DFT results

r2SCAN meta-GGA gives La2Pt3Al4Si2 [Cmmm, orthorhombic] an interband ε2 (3 eV) of 9.9 and an interband ε2 (5 eV) of 8.1.
r2SCAN meta-GGA predicts that Nb2Ni2Ir [P4/mbm, tetragonal] has an interband ε2 (0.5 eV) of 37, an interband ε2 (0.75 eV) of 37, an interband ε2 (1 eV) of 34, an interband ε2 (1.25 eV) of 38, an interband ε2 (1.5 eV) of 27 and an interband ε2 (2 eV) of 27.
r2SCAN meta-GGA predicts that TiVMo4 [P4/mmm] has an interband ε2 (0.5 eV) of 53, an interband ε2 (0.75 eV) of 53, an interband ε2 (1 eV) of 54, an interband ε2 (1.25 eV) of 40, an interband ε2 (1.5 eV) of 35 and an interband ε2 (2 eV) of 28.
r2SCAN meta-GGA predicts that NiBiSb [Pmn21, orthorhombic] has an interband ε2 (0.5 eV) of 45, an interband ε2 (0.75 eV) of 41, an interband ε2 (1 eV) of 31, an interband ε2 (1.25 eV) of 32, an interband ε2 (1.5 eV) of 41 and an interband ε2 (2 eV) of 30.
r2SCAN meta-GGA gives YIrZn [P-62m] an interband ε2 (0.5 eV) of 36, an interband ε2 (0.75 eV) of 45, an interband ε2 (1 eV) of 34, an interband ε2 (1.25 eV) of 41, an interband ε2 (1.5 eV) of 37 and an interband ε2 (2 eV) of 23.
r2SCAN meta-GGA predicts that La2RhP [Amm2] has an interband ε2 (0.5 eV) of 30, an interband ε2 (0.75 eV) of 39, an interband ε2 (1 eV) of 38, an interband ε2 (1.25 eV) of 23, an interband ε2 (1.5 eV) of 21 and an interband ε2 (2 eV) of 18.
r2SCAN meta-GGA gives PuNi [Cmcm, orthorhombic] an interband ε2 (3 eV) of 15 and an interband ε2 (5 eV) of 7.5.
r2SCAN meta-GGA predicts that VMoZn4 [F-43m, cubic] has an interband ε2 (3 eV) of 22 and an interband ε2 (5 eV) of 9.2.